DFT results

Q: What does r²SCANh give for Ti<sub>11</sub>Zr<sub>3</sub>Ag<sub>2</sub>Sr<sub>16</sub>O<sub>48</sub> (No. 1)?
A: The cell volume V is 988.0 Å³, the number of atoms in the cell is 80 and the volume per atom is 12.35 Å³.

Q: What does r²SCAN+rVV10 give for FrRb4I5 (R-3m, #166)?
A: The cell volume V (hexagonal axes) is 1522 Å³ and the number of formula units Z is 3.

Q: What does r²SCAN give for BaGeO<sub>2</sub> (No. 1)?
A: The cell volume V (80 atoms) is 1474 Å³.

Task: estimate the PET-MAD-S 1.6 (machine-learned potential) result for BaS3 (Aea2).
Answer: cell volume V 458.8 Å³ and number of formula units Z 4

Q: What does PBEsol give for CaSO<sub>4</sub> (No. 216)?
A: The cell volume V (24 atoms) is 605.1 Å³ and the volume per atom is 25.21 Å³.

Q: What does r²SCAN give for BiY<sub>3</sub>Ba<sub>4</sub>O<sub>10</sub> (No. 1)?
A: The cell volume V is 368.5 Å³ and the number of atoms in the cell is 18.

Q: What does PET-OMat-S (machine-learned potential) give for Sn<sub>3</sub>CoHf<sub>5</sub> (No. 193)?
A: The cell volume V (18 atoms) is 370.2 Å³ and the volume per atom is 20.57 Å³.

Q: What does PBEsol give for rocksalt MgS?
A: The cell volume V is 138.8 Å³ and the number of formula units Z is 4.

Q: What does PBE give for Ge<sub>4</sub>Sn (No. 119)?
A: The cell volume V is 525.8 Å³, the number of atoms in the cell is 20 and the volume per atom is 26.29 Å³.

Q: What does PBEsol give for Ru<sub>7</sub>Ti<sub>3</sub>Ta<sub>2</sub> (No. 156)?
A: The cell volume V (12 atoms) is 180.7 Å³.

Task: estimate the r²SCAN result for Ga<sub>3</sub>O<sub>3</sub>N (No. 166).
Answer: cell volume V (hexagonal axes) 432.2 Å³, number of formula units Z 6 and volume per atom 10.29 Å³

Task: estimate the GFN1-xTB (tight binding) result for Sn<sub>2</sub>GeSi (No. 160).
Answer: cell volume V (hexagonal axes) 675.5 Å³ and number of atoms in the cell 24

Task: estimate the r²SCAN result for Nb<sub>2</sub>Al<sub>2</sub>Pb<sub>3</sub>BaO<sub>12</sub> (No. 107).
Answer: cell volume V (Z = 2) 495.9 Å³

Task: estimate the PBE+D3(BJ) result for CuSbCl2I2 (P3m1).
Answer: cell volume V 167.0 Å³, number of atoms in the cell 6 and volume per atom 27.83 Å³

Task: estimate the r²SCAN result for GaZn<sub>2</sub>Sc<sub>3</sub> (No. 164).
Answer: cell volume V (Z = 1) 111.0 Å³

Task: estimate the HSE12s result for Lu<sub>2</sub>La<sub>2</sub>Si<sub>2</sub>O (No. 139).
Answer: cell volume V (Z = 2) 325.3 Å³

Q: What does PBEsol give for CuTi<sub>3</sub>Zr<sub>3</sub>Se<sub>2</sub> (No. 189)?
A: The cell volume V (9 atoms) is 153.1 Å³ and the volume per atom is 17.01 Å³.

Task: estimate the PBE+U result for MnNiLa<sub>3</sub>O<sub>8</sub> (No. 63).
Answer: cell volume V 786.8 Å³, number of atoms in the cell 52 and volume per atom 15.13 Å³

Task: estimate the r²SCAN result for Ag<sub>2</sub>RhY (No. 123).
Answer: cell volume V 73.04 Å³, number of atoms in the cell 4 and volume per atom 18.26 Å³

Q: What does r²SCAN+rVV10 give for W2TeS3 (P63/mmc)?
A: The cell volume V is 484.1 Å³, the number of formula units Z is 4 and the volume per atom is 20.17 Å³.

Q: What does HSE06 give for Au6Sn2Bi3Sb (Amm2)?
A: The cell volume V is 587.4 Å³, the number of formula units Z is 2 and the volume per atom is 24.47 Å³.

Q: What does PBEsol give for Al<sub>2</sub>Ga<sub>2</sub>Sr<sub>2</sub>TeS<sub>7</sub> (No. 8)?
A: The cell volume V is 669.8 Å³ and the number of formula units Z is 2.

Task: estimate the PET-OMat-S (machine-learned potential) result for Li<sub>2</sub>AuTi (No. 123).
Answer: cell volume V 63.81 Å³, number of atoms in the cell 4 and volume per atom 15.95 Å³

Task: estimate the PBE+D3(BJ) result for PtTiSSe<sub>3</sub> (No. 156).
Answer: cell volume V 120.6 Å³, number of atoms in the cell 6 and volume per atom 20.11 Å³